Q: What does DFT-r2SCAN give for the (100) surface of Ta-Rh-Cu compound TaRhCu (space group #63)?
A: The workfunction is 4.84 eV.

Q: What does DFT-r2SCAN give for the Y-Mg-Cu compound YMg7Cu5 (space group #44)?
A: The spectral width of the hyperbolic regime is 0.00 eV and the mean interband ε″ (800–2500 nm) is 55.

Q: What does r2SCAN+rVV10 give for P-31m Ta2N(10-10) on F-43m ZnS(110)?
A: The minimum interfacial distance is 2.06 Å and the interface dipole potential step ΔV is -0.10 eV.

Q: What does r2SCAN+rVV10 and r2SCAN give for tellurium(IV) oxide (TeO2) (space group #15)?
A: The Fröhlich coupling constant α for electrons is 1.30, the stabilisation energy of the electron polaron is 90 meV, the effective mass of the electron polaron is 0.68 m_e, the hole polaron coupling constant (Froehlich alpha) is 1.87, the hole polaron binding energy is 131 meV and the hole polaron effective mass is 1.6 m_e.

Q: What does DFT-r2SCAN give for the platinum tin germanide Pt2SnGe2 (space group #12)?
A: The unscreened intraband plasma energy is 5.41 eV, the smallest principal Drude plasma energy ħω_p is 4.85 eV, the ħω of the lowest plasmon is 18.20 eV, the solar energy absorption of an opaque layer is 41 %, the visible light transmission (VLT) through a 10 nm film is 22 % and the spectral width of the hyperbolic regime is 0.00 eV.

Task: estimate the Boltzmann equation in the hybrid HSE06 result for the copper nickel manganese oxide CuNiMnO4 (space group #74) (remark: without scattering by spins, k-mesh untested).
Answer: max/min LTC anisotropy at 300 K (DFT-HSE06 + BTE) 2.36, lattice thermal conductivity along the least conductive direction at 300 K (BTE, HSE06) 3.52 W/mK, orientationally averaged κph at T = 300 K from the BTE with HSE06 force constants 5.55 W/mK and average lattice thermal conductivity at 300 K for a grain size of 20 nm (HSE06) 2.97 W/mK

Q: What does DFT-r2SCAN give for the Sc-Ru-Ag compound Sc4Ru3Ag (space group #123)?
A: The wavelength of the reflectance dip is 450 nm and the reflectance at the dip is 39 %.

Q: What does DFT-r2SCAN give for the Mn-Nb-Ga compound Mn2NbGa (space group #123)?
A: The principal EFG component Vzz at the Mn site is -2.94 ×10²¹ V/m², the asymmetry parameter η of the Mn EFG tensor is 0.08, the modulus of the manganese nuclear quadrupole coupling e²Qq/h is 23.5 MHz, the highest nuclear quadrupole resonance frequency of manganese is 7.03 MHz, the principal EFG component Vzz at the Nb site is -4.74 ×10²¹ V/m² and the asymmetry parameter η of the Nb EFG tensor is 0.00.

Q: What does DFT-r2SCAN give for the Sc-Zn-Ga compound Sc2ZnGa3 (space group #69)?
A: The C11 is 116 GPa, the C12 is 55.2 GPa, the C13 is 55.9 GPa, the C22 is 201 GPa, the C23 is 52.2 GPa and the C33 is 204 GPa.

Task: estimate the DFT-r2SCAN result for the strontium rhodium palladium antimonide Sr2RhPd3Sb4 (space group #115).
Answer: Sb 5p orbital occupancy per atom 3.7 and centre of gravity of the occupied Sb 5p states with respect to the Fermi energy -3.44 eV

Q: What does DFT-r2SCAN give for the Ca-Ag-Au-Zn compound Ca2AgAu2Zn (space group #72) (remark: metallic, and in good metals electrons carry most of the heat)?
A: The Pugh ratio (K/G) is 3.12, the speed of longitudinal sound waves is 3.29 km/s, the shear sound velocity is 1.56 km/s, the average speed of sound is 1.76 km/s, the Debye temp. is 186 K and the minimum lattice contribution to the thermal conductivity is 0.45 W/mK.

Q: What does r2SCAN + spin-orbit coupling give for C14H8O4 (space group #14)?
A: The VB spin splitting is 0.00 meV, the valence-band spin-splitting coefficient α is 0.00 eV Å, the spin splitting of the conduction band is 0.00 meV and the coefficient α of the linear-in-k spin splitting in the conduction band is 0.00 eV Å.

Q: What does MACE-MPA-0 (machine-learned potential) give for Ca2DyO3 (space group P-3m1)?
A: The G_VRH is 69.58 GPa, the E_VRH is 171.4 GPa, the elastic stiffness constant C11 is 190.1 GPa, the elastic stiffness constant C12 is 48.37 GPa, the elastic stiffness constant C13 is 63.65 GPa and the elastic stiffness constant C33 is 233.5 GPa.

Task: estimate the DFT-r2SCAN result for the Zr-Ag-Zn compound ZrAgZn (space group #12).
Answer: ħω_p 3.66 eV, rms Fermi velocity ⟨v_F²⟩^(1/2) 4.01 ×10⁵ m/s, interconnect figure of merit ρλ 16.0 ×10⁻¹⁶ Ω m², plasma frequency along the direction where it is lowest 3.29 eV, largest principal plasma frequency 3.96 eV and best-axis ρλ 13.9 ×10⁻¹⁶ Ω m²

Q: What does HSE06 + spin-orbit coupling give for electrons as charge carriers in lead tin telluride PbSnTe2 (space group #166)?
A: The maximum PF/τ at 300 K with a Seebeck coefficient of at least 100 μV/K in magnitude is 3.6 ×10¹⁰ W/(m K² s) and the maximum PF/τ at 600 K with a Seebeck coefficient of at least 100 μV/K in magnitude is 25 ×10¹⁰ W/(m K² s).

Q: What does DFT-r2SCAN give for the Mg-Ga-Al compound Mg5Ga12Al2 (space group #12)?
A: The principal EFG component Vzz at the Al site is 1.33 ×10²¹ V/m², the asymmetry parameter η of the Al EFG tensor is 0.22, the modulus of the aluminum nuclear quadrupole coupling e²Qq/h is 4.71 MHz and the highest nuclear quadrupole resonance frequency of aluminum is 1.40 MHz.

Q: What does DFT-r2SCAN give for cadmium substituted for aluminum or gallium at the interface between Al0.5Ga0.5As and the GaAs(001) substrate (areal density 1.56 × 10¹⁴ cm⁻²)?
A: The energy of segregation to the interface from within GaAs is 0.01 eV, the energy of segregation to the interface from within Al0.5Ga0.5As is -0.03 eV and the impurity energy difference (Al0.5Ga0.5As bulk minus GaAs bulk) is 0.04 eV.

Q: What does r2SCAN shifted to the HSE06 gap give for Rb2HgC2O6 (space group #12)?
A: The calculated absorption onset energy minus bandgap is 0.69 eV, the absorption threshold for vertical transitions at α = 10 μm⁻¹ is 5.41 eV, the direct contribution to the absorption coefficient at 589 nm is 0.00 per μm and the ideal solar cell efficiency for a 0.5 μm thick absorber with direct absorption only is 2.9 %.

Q: What does DFT-r2SCAN give for ScSi on 6H-SiC(000-1)?
A: The interfacial energy is 1.98 J m⁻².

Q: What does optB88-vdW give for iron distannide (FeSn2) (space group #123)?
A: The magnetic moment per atom is 0.60 μB per atom.

Task: estimate the r2SCAN+U result for NiRuO3(OH) (space group Pm).
Answer: shear modulus of elasticity 90 GPa and elastic modulus 225 GPa

Q: What does DFT-r2SCAN give for pyrochlore lutetium hafnate (space group #227)?
A: The calculated smallest direct gap is 3.191 eV.

Q: What does r2SCAN+rVV10 give for Cs3H2I (space group #164)?
A: The Cs 5p orbital occupancy per atom is 6.0, the occupied Cs 5p band center relative to the valence band maximum is -8.19 eV, the H 1s orbital occupancy per atom is 1.6, the occupied H 1s band center relative to the valence band maximum is -0.33 eV, the I 5p orbital occupancy per atom is 5.7 and the occupied I 5p band center relative to the valence band maximum is -1.55 eV.

Task: estimate the DFT-r2SCAN result for Fe6AlGe (space group P4/mmm).
Answer: largest atomic magnetic moment 2.65 μ_B, magnetic polarization J 1.77 T, abs((N_↑ − N_↓)/(N_↑ + N_↓)) at EF 26 % and FM stabilisation energy against the most favourable competing order 114 meV per magnetic atom

Task: estimate the DFT-PBEsol result for aluminum-site tin in Co-Pt-Ni-Al compound CoPtNi2Al4 (space group #139) (1 in every 16 substituted).
Answer: unit-cell edge length a 5.917 Å, lattice constant c 5.772 Å, ⟨dNN⟩ (dopant site, 8-fold coordination) 2.605 Å and per-atom volume change ΔV/V0 1.886 %

Q: What does DFT-r2SCAN give for Sr6Cu2N (space group P21/c)?
A: The Sr 4d projected DOS at the Fermi level (states/eV per Sr atom) is 0.55, the Cu 3d projected DOS at the Fermi level (states/eV per Cu atom) is 0.033 and the N 2p projected DOS at the Fermi level (states/eV per N atom) is 0.15.

Q: What does r2SCAN+rVV10 give for ZrW2 (100) (Fd-3m)/Si (100) (Fd-3m) (remark: this method failed a lab check: work of separation)?
A: The ideal work of separation is 4.45 J m⁻².

Q: What does DFT-HSE06 give for NaBiGeS3 (space group P21/m)?
A: The calculated energy band gap of an isolated layer is 2.06 eV.

Q: What does DFT-r2SCAN give for the Ba-Mg-Ag compound BaMg9Ag2 (space group #141)?
A: The ħω_p is 3.20 eV, the rms Fermi velocity ⟨v_F²⟩^(1/2) is 4.33 ×10⁵ m/s, the interconnect figure of merit ρλ is 23.2 ×10⁻¹⁶ Ω m², the plasma frequency along the direction where it is lowest is 2.36 eV, the largest principal plasma frequency is 3.54 eV and the best-axis ρλ is 19.4 ×10⁻¹⁶ Ω m².

Q: What does DFT-PBEsol give for SrNbF6 (space group Fm-3m)?
A: The calculated energy band gap is 0.00 eV.

Task: estimate the DFT-r2SCAN result for the strontium nickel platinum antimonide Sr2NiPt3Sb4 (space group #115).
Answer: spectral width of the hyperbolic regime 0.00 eV and mean interband ε″ (800–2500 nm) 28

Task: estimate the DFT-r2SCAN result for zinc monosulfide (ZnS) (space group #156).
Answer: mh (∥ ab) 1.1 m_e and hole mass parallel to the c-axis 2.8 m_e
Experiment gives ZnS (hexagonal) a hole mass of 1.4 m_e (along c, heavy hole). Experiment gives ZnS (phase not stated) a hole mass of 0.49 m_e (in the basal plane).